1. film of P6/mmm BaAg5(10-10) on R-3m CuAlO2(01-12): r2SCAN+rVV10 (remark: this method failed a lab check: work of separation) interfacial work of separation 1.07 J m-2
2. NbRu8 (space group I4/mmm, No. 139): PET-OMat-S (machine-learned potential) formation energy per atom 0.05 eV atom⁻¹
3. Mg2TiGeO6 (space group C2/m, No. 12): r²SCAN average Ti-site bond length (6 nearest neighbors) 1.963 Å
4. Rb6MgCl8 (space group Fm-3m, No. 225): r²SCAN rigidity modulus 9 GPa, Young's modulus of elasticity 23 GPa